First-principles data

Y4Au2Zn (R-3m) by r²SCAN (remark: metallic, and in good metals electrons carry most of the heat) => bulk-to-shear modulus ratio 2.25, longitudinal sound velocity vL 3.81 km/s, sound velocity vT (shear mode) 2.01 km/s, average acoustic velocity 2.25 km/s, θD 228 K, minimum lattice thermal conductivity κ_min 0.50 W/(m K)
Y3Bi2Sb (P-3m1) by r2SCAN+rVV10 (remark: metallic, and in good metals electrons carry most of the heat) => bulk-to-shear modulus ratio 1.63, longitudinal sound velocity vL 3.94 km/s, sound velocity vT (shear mode) 2.29 km/s, average acoustic velocity 2.54 km/s, θD 242 K, minimum lattice thermal conductivity κ_min 0.48 W/(m K)
Co4ZnSi3 (R3) by r²SCAN (remark: metallic, and in good metals electrons carry most of the heat) => bulk-to-shear modulus ratio 1.73, longitudinal sound velocity vL 7.17 km/s, sound velocity vT (shear mode) 4.09 km/s, average acoustic velocity 4.55 km/s, θD 609 K, minimum lattice thermal conductivity κ_min 1.7 W/(m K)
Ag2ZrSn (P4/mmm) by r²SCAN (remark: metallic, and in good metals electrons carry most of the heat) => bulk-to-shear modulus ratio 2.68, longitudinal sound velocity vL 4.15 km/s, sound velocity vT (shear mode) 2.07 km/s, average acoustic velocity 2.32 km/s, θD 255 K, minimum lattice thermal conductivity κ_min 0.63 W/(m K)